* tetragonal Sr$_{2}$TiO$_{4}$(001) on a tetragonal TmOI(001) substrate: r²SCAN+rVV10 with HSE06 band edges (remark: 4f levels left out) valence band offset ΔE$_{v}$ (positive if lower in TmOI) 1.77 eV, conduction band offset ΔE$_{c}$ (positive if lower in TmOI) 1.30 eV